Computed values

Calculations on a cubic CaO(100)/orthorhombic Bi2SiO5(100) stack with r2SCAN+rVV10 with HSE06 band edges yield a valence band offset ΔE_v (positive if lower in Bi2SiO5) of 0.173 eV and a conduction band offset ΔE_c (positive if lower in Bi2SiO5) of 1.75 eV.

With r²SCAN, we obtain for RhCoHf2 (P4/mmm, tetragonal) a modulus of the cobalt nuclear quadrupole coupling e²Qq/h of 5.74 MHz, a Co NQR frequency ν_NQR (highest line) of 1.23 MHz, a rhodium electric field gradient (V_zz) of -4.86 ×10²¹ V/m² and an EFG asymmetry parameter η at the Rh site of 0.00.

With r2SCAN+rVV10, we obtain for a (010)-oriented surface of ordered In0.8Al0.2N (Cmc21, orthorhombic) a surface energy per unit area of 1.77 J/m2.

With r2SCAN+rVV10, we obtain for K(110) on rock salt-structured MgO(110) (remark: this method failed a lab check: a work of adhesion's change between two substrates) a work of separation (WoS) of 0.80 J/m2, a work of adhesion (lesser of the work of separation and twice the metal surface energy) of 0.26 J/m2 and a wetting angle of 0 deg.